formula & space group & functional & volume per atom [A^3/atom] \\
\hline
orthorhombic HfAg & Pmma & PBEsol & 19 \\